Calculated properties

## Mg₂GaPN₄ (space group Pmn2₁, No. 31), +1.6% biaxial strain in (001), no Poisson relaxation
AK13 results
computed min. direct gap: 3.391 eV

## La2Sr2S3OCl2 (space group Pm)
HSE06 results
computed min. direct gap: 4.044 eV

## MgZn₂Te₃ (space group P3m1, No. 156)
M06-HF results
computed min. direct gap: 7.369 eV

## Be₃Zn₂SeTe₄ (space group R3m, No. 160)
SG4 results
computed min. direct gap: 1.197 eV